{"formula": "CaPdSi", "sg": "Pnma", "xc": "r2SCAN", "bulk resistivity times mean free path along the axis where the product is largest [×10⁻¹⁶ Ω m²]": 20.8}
{"formula": "Mg2NbRh3", "sg": "#123", "xc": "r2SCAN", "average QTAIM charge of Mg [e]": 1.58, "average QTAIM charge of Nb [e]": 1.37, "average QTAIM charge of Rh [e]": -1.51}
{"formula": "YVO3", "sg": "C2/c", "xc": "r2SCAN+U", "bulk modulus B [GPa]": 183}
{"formula": "Ca2Ni4SnSb3", "sg": "#115", "xc": "r2SCAN", "bare plasma frequency ω_pl [eV]": 4.52, "Fermi-surface rms average of v_F [×10⁵ m/s]": 5.49, "λ × ρ_0 [×10⁻¹⁶ Ω m²]": 13.6, "min. plasma freq. [eV]": 3.73, "maximum plasma energy ħω_p [eV]": 4.86, "ρ_0λ along the best axis [×10⁻¹⁶ Ω m²]": 11.8}
{"formula": "LiRh2Si2", "sg": "P4/mbm", "case": "holes", "xc": "HSE06+SOC", "Seebeck coefficient α for a doping density of 1e+18/cm³ at 900 K [μV K⁻¹]": 3, "Seebeck coefficient α for a doping density of 1e+19/cm³ at 900 K [μV K⁻¹]": 3, "Seebeck coefficient α for a doping density of 1e+20/cm³ at 900 K [μV K⁻¹]": 3, "Seebeck coefficient α for a doping density of 1e+21/cm³ at 900 K [μV K⁻¹]": 5}
{"formula": "YbAlAsO", "sg": "#26", "xc": "r2SCAN", "d_NN(Al–O) [Å]": 1.82, "d_NN(Yb–O) [Å]": 2.37, "d_NN(Al–As) [Å]": 2.44}
{"formula": "Pb2PaBr8", "sg": "C2/m", "xc": "HSE06", "calculated energy band gap [eV]": 2.99}
{"formula": "Mn6Ge", "sg": "P21/m", "xc": "r2SCAN", "bulk modulus B [GPa]": 79}
{"formula": "Ba2BiZrO6", "sg": "P-1", "xc": "r2SCAN", "atomic volume [Å3/atom]": 15.7}
{"formula": "ordered Zr0.25Ti0.75S2", "sg": "#166", "xc": "PET-OMAD-S (machine-learned potential)", "Hill-averaged shear modulus G_H [GPa]": 29.50, "E_Hill [GPa]": 73.37, "maximum zone-centre vibrational frequency of the computational cell [1/cm]": 363.9, "Voigt-Reuss-Hill Poisson ratio ν_VRH": 0.243, "polycrystalline longitudinal sound velocity [km s⁻¹]": 4.992, "v_t (polycrystal) [km s⁻¹]": 2.907}
{"formula": "LaAgOS (lanthanum silver oxysulfide)", "sg": "#129", "case": "S vacancy (V_S)", "xc": "HSE06", "remark": "further charges may be stable; The perfect crystal gains by a distortion that a defect or a carrier set off in another calculation, so it is probably unstable at 0 K, and these numbers are for the undistorted form", "charge-state transition level (+2/+1) referenced to the VBM [eV]": 0.88, "charge-state transition level (+2/+1) under the CBM [eV]": 1.50, "charge-state transition level (+1/0) referenced to the VBM [eV]": 0.88, "charge-state transition level (+1/0) under the CBM [eV]": 1.49}
{"formula": "Pd3PtSe8", "sg": "#166", "xc": "HSE06", "calculated E_g^SOC [eV]": 0.00}
{"formula": "anhydrite (calcium sulfate)", "case": "at 300 K", "xc": "r2SCAN", "cubic anharmonic force as a percentage of the harmonic force at classical thermal displacements": 13}
{"formula": "ordered SiTe1.5S0.5", "sg": "#8", "xc": "r2SCAN+rVV10 and r2SCAN", "Fröhlich coupling constant α for electrons": 0.331, "electron polaron binding energy E_p [meV]": 15, "electron polaron mass [m₀]": 0.55, "hole Fröhlich parameter α_h": 0.503, "binding energy of the hole polaron [meV]": 23, "m_pol (holes) [m₀]": 1.4}
{"formula": "CsSnBi", "sg": "C2221", "xc": "Boltzmann equation in r2SCAN", "proportion of κ_L due to wave-like phonon tunnelling at 300 K (Boltzmann equation, r2SCAN) [%]": 12.00, "highest-to-lowest directional ratio of lattice thermal conductivity κ_l at 300 K obtained by solving the BTE with r2SCAN force constants": 1.08, "lowest principal lattice thermal conductivity at 300 K from the phonon Boltzmann equation with r2SCAN force constants [W/(m·K)]": 0.25, "r2SCAN BTE mode-averaged phonon linewidth normalized by frequency at 300 K [%]": 3.70, "directionally averaged lattice contribution to the thermal conductivity at 300 K (DFT, r2SCAN) [W/(m·K)]": 0.26}
{"formula": "LaZn5", "sg": "#191", "xc": "r2SCAN", "one-dimensional rms displacement of La atoms at 0 K [Å]": 0.037, "one-dimensional rms displacement of Zn atoms at 0 K [Å]": 0.048}